According to r2SCAN+rVV10, amorphous Hf64Al36 oxynitride with 12% N (remark: a learned potential made the glass) has a density of 7.758 g/cm³, a Young's modulus of 157.372 GPa, a mean coordination of the cations of 5.653, a mean bond length of 2.032 Å and a formation energy of -3.289 eV/atom.
At the r2SCAN level, amorphous Fe<sub>78</sub>P<sub>22</sub> (remark: a learned potential made the glass) shows a density of 7.092 g/cm³, a mean coordination of 12.24, a mean bond length of 2.563 Å and a formation energy of -0.128 eV/atom.
According to r2SCAN, ScHf4Rh5 [P4/mmm] (remark: elastically unstable) has a density of 12.3 g/cm³.
At the r2SCAN level, LiTa3O8 [C2/c] shows a density of 8.18 g/cm³, an energy above competing phases of -10 meV/atom and a cohesive energy of 7.05 eV/atom.
According to r2SCAN, YNiO<sub>3</sub> [P1] has a density of 5.35 g/cm³ and a cohesive energy of 5.85 eV/atom.
At the r2SCAN level, Sr<sub>21</sub>Ti<sub>9</sub>O<sub>40</sub> [P1] shows a density of 4.92 g/cm³, an energy above competing phases of 52 meV/atom and a cohesive energy of 5.98 eV/atom.
At the r2SCAN level, quasi-skutterudite Sr<sub>3</sub>Ir<sub>4</sub>Sn<sub>13</sub> shows a density of 8.89 g/cm³.
At the r2SCAN level, Zr<sub>7</sub>NbC<sub>8</sub> [Fm-3m] shows a density of 6.71 g/cm³, an energy above competing phases of -1 meV/atom, a cohesive energy of 7.67 eV/atom and a states at Fermi level of 0.17 per eV per atom.
According to r2SCAN+rVV10, amorphous Ge28Sb9Te63 (remark: a learned potential made the glass) has a density of 5.55 g/cm³.
According to HSE06+D3, LiSbS [P4/nmm] has a density of 4.18 g/cm³ and an energy above competing phases of 59 meV/atom.
At the r2SCAN+rVV10 level, amorphous Ta<sub>0.65</sub>Ga<sub>0.35</sub>O<sub>2.15</sub> (remark: a learned potential made the glass) shows a density of 6.55 g/cm³.
At the r2SCAN+U level, LiCrP<sub>2</sub>O<sub>7</sub> [C2] shows a density of 3.41 g/cm³ and an energy above competing phases of -19 meV/atom. Measurements on LiCrP2O7 (P21) find a density of 3.09 g/cm³ (calculated from X-ray cell, X-ray diffraction).
According to r2SCAN+rVV10, amorphous Ta<sub>0.6</sub>Ba<sub>0.4</sub>O<sub>1.9</sub> (remark: a learned potential made the glass) has a density of 6.72 g/cm³.
At the r2SCAN+rVV10 level, BiSb<sub>3</sub> [R-3m] shows a density of 7.47 g/cm³, an energy above competing phases of 15 meV/atom, a cohesive energy of 2.73 eV/atom and a states at Fermi level of 0.07 per eV per atom.
According to r2SCAN, LaZnAs [P6<sub>3</sub>/mmc] has a density of 6.865 g/cm³, a mean distance to the nearest neighbour of 2.715 Å, a lattice constant a of 4.215 Å, a lattice constant c of 8.779 Å and a mean distance from the Zn site to its 3 nearest neighbours of 2.433 Å.
According to r2SCAN, Pb<sub>3</sub>Hf<sub>2</sub>O<sub>10</sub> [P2<sub>1</sub>/c] has a density of 10.01 g/cm³, an energy above competing phases of 42 meV/atom and a cohesive energy of 5.36 eV/atom.
According to r2SCAN, Al<sub>4</sub>N<sub>2</sub>PAs [Pmm2] has a density of 3.303 g/cm³, a mean distance to the nearest neighbour of 2.074 Å, a lattice constant a of 3.496 Å, a lattice constant b of 7.040 Å, a lattice constant c of 4.939 Å and a mean distance from Al to its 2 nearest neighbours of 1.992 Å.
According to r2SCAN, amorphous N<sub>23</sub>Ni<sub>77</sub> (remark: a learned potential made the glass) has a density of 7.849 g/cm³, a mean coordination of 10.417, a mean bond length of 2.395 Å and a formation energy of 0.153 eV/atom.
According to r2SCAN, MnAl2Si [P63/mmc] has a density of 4.17 g/cm³, an energy above competing phases of 58 meV/atom, a cohesive energy of 3.96 eV/atom and a states at Fermi level of 0.30 per eV per atom.
According to r2SCAN+rVV10, Cs<sub>2</sub>AgZn(SCN)<sub>5</sub> [Pmn2<sub>1</sub>] has a density of 2.96 g/cm³, an energy above competing phases of 179 meV/atom and a cohesive energy of 4.66 eV/atom.
According to r2SCAN, Rb<sub>2</sub>HfO<sub>3</sub> [Cmcm] has a density of 5.69 g/cm³, an energy above competing phases of -50 meV/atom and a cohesive energy of 5.43 eV/atom.
At the r2SCAN level, amorphous Fe76B16Ta8 (remark: a learned potential made the glass) shows a density of 8.611 g/cm³, a mean coordination of 12.3, a mean bond length of 2.533 Å and a formation energy of 0.0549 eV/atom.
At the r2SCAN level, Ba2Sr2In2N [I41/amd] shows a density of 5.12 g/cm³.
According to r2SCAN+rVV10, ScBr<sub>2</sub>I [C2/m] has a density of 4.574 g/cm³, a mean distance to the nearest neighbour of 2.864 Å, a lattice constant a of 12.60 Å, a lattice constant b of 3.634 Å, a lattice constant c of 5.967 Å and a β of the conventional cell of 118.2 °.
At the r2SCAN level, Sc<sub>4</sub>SiS<sub>2</sub> [Cmc2<sub>1</sub>] shows a density of 3.33 g/cm³, an energy above competing phases of 32 meV/atom, a cohesive energy of 5.30 eV/atom and a states at Fermi level of 0.66 per eV per atom.
At the r2SCAN+rVV10 level, amorphous Al<sub>0.32</sub>Hf<sub>0.31</sub>Si<sub>0.26</sub>Sc<sub>0.11</sub>O<sub>1.785</sub> (remark: a learned potential made the glass) shows a density of 5.095 g/cm³, a Young's modulus of 116.738 GPa, a mean coordination of the cations of 5.046, a mean bond length of 1.924 Å and a formation energy of -3.352 eV/atom.
According to r2SCAN+rVV10, Zr<sub>3</sub>Te<sub>2</sub> [I4/mmm] has a density of 6.86 g/cm³, an energy above competing phases of 43 meV/atom, a cohesive energy of 5.44 eV/atom and a states at Fermi level of 0.37 per eV per atom.
At the r2SCAN+U level, wurtzite CoO [P6<sub>3</sub>mc] shows a density of 5.21 g/cm³ and an energy above competing phases of -72 meV/atom. In experiments on CoO (Fm-3m), the density is 6.438 g/cm³ (298 K).
At the r2SCAN+rVV10 level, NaMgSb [P4/nmm] shows a density of 3.46 g/cm³, an energy above competing phases of -121 meV/atom and a cohesive energy of 2.56 eV/atom.
At the r2SCAN level, α-K<sub>2</sub>AgF<sub>4</sub> shows a density of 3.54 g/cm³.
According to r2SCAN+rVV10, Ag<sub>4</sub>PtSe<sub>3</sub> [I4/m] has a density of 8.98 g/cm³, an energy above competing phases of 207 meV/atom, a cohesive energy of 3.37 eV/atom and a states at Fermi level of 0.40 per eV per atom.
According to r2SCAN+U, Ti<sub>2</sub>O<sub>3</sub> [C2/c] has a density of 4.40 g/cm³. When Ti2O3 (R-3c) is measured, the density is 4.56 g/cm³.